DFT results

* Y4CON2 (No. 166): DFT (r2SCAN) net moment per formula unit 0.17 μB
* double perovskite MgBa2TeO6: r²SCAN+rVV10 net moment per formula unit 0.00 μB
* In2Rh2La (No. 129): DFT (r2SCAN) net moment per formula unit 0.00 μB
* PbGeB2O6 (No. 148): DFT-PBEsol net moment per formula unit 0.00 μB
* Cu4SrRaO8 (No. 47): hybrid DFT (HSE06) net moment per formula unit 0.00 μB
* VCdF6 (No. 2): r²SCAN+U net moment per formula unit 1.00 μB
* La2Ge2VN5 (No. 19): DFT (r2SCAN) net moment per formula unit 0.00 μB
* Cs2MgI3Br (Immm): r²SCAN+rVV10 net moment per formula unit 0.00 μB